SiB2O5 (C2)
functional: PBE
unit cell volume: 240.2 Å³
number of formula units Z: 2
volume per atom: 15.01 Å³

B4Ir4Y (P42/n, #86)
functional: r2SCAN
unit cell volume (18 atoms): 229.0 Å³

titanium disulfide (TiS2) (P-3m1, #164)
functional: r2SCAN
unit-cell volume (3 atoms): 60.60 Å³

ordered Sn0.5Ge0.5S0.25Se0.75 (R3m, #160)
functional: PBEsol
remark: doubtful: it relaxed to a cell whose proportions differ from the given one's by over 8%
unit cell volume (hexagonal axes): 560.8 Å³
number of atoms in the cell: 24

AgAs2BaRh (I-4m2, #119)
functional: PET-MAD-S 1.6 (machine-learned potential)
volume of the conventional unit cell (Z = 2): 226.2 Å³
volume per atom: 22.62 Å³

Sr4GeSn (R-3m)
functional: PBEsol
volume of the unit cell (hexagonal axes): 698.4 Å³
number of formula units Z: 3

TlScSe2 (R-3m)
functional: HSEsol
unit cell volume (hexagonal axes): 302.2 Å³
number of atoms in the cell: 12
volume per atom: 25.18 Å³

SrAg2Si2 (I4/mmm)
functional: PBE+D3
cell volume: 199.4 Å³
number of formula units Z: 2
volume per atom: 19.94 Å³

BaCuZn (P-6m2)
functional: r2SCAN
cell volume V: 79.05 Å³
number of formula units Z: 1
volume per atom: 26.35 Å³

Cl6F2HLa3 (Cm, #8)
functional: r2SCAN+D3(BJ)
conventional cell volume (24 atoms): 567.8 Å³

B2Fe3Ni (Fmm2, #42)
functional: PET-OMat-S (machine-learned potential)
unit cell volume: 215.9 Å³
number of formula units Z: 4
volume per atom: 8.995 Å³

ordered BeSn0.5Ge0.5P2 (I-4, #82)
functional: r2SCAN
volume of the conventional unit cell (16 atoms): 298.9 Å³

AlGeTa4 (I422, #97)
functional: r2SCAN+SOC
unit cell volume (12 atoms): 202.0 Å³

CdCsGdSe3 (Cmcm, #63)
functional: r2SCAN
volume of the unit cell (Z = 4): 780.8 Å³
volume per atom: 32.54 Å³

AsB4PSb2 (R3m, #160)
functional: r2SCAN
cell volume (hexagonal axes): 369.5 Å³
number of atoms in the cell: 24

Re3S5Te3Ti (P3m1, #156)
functional: HSE06+D3(BJ)
cell volume: 227.4 Å³
number of formula units Z: 1
volume per atom: 18.95 Å³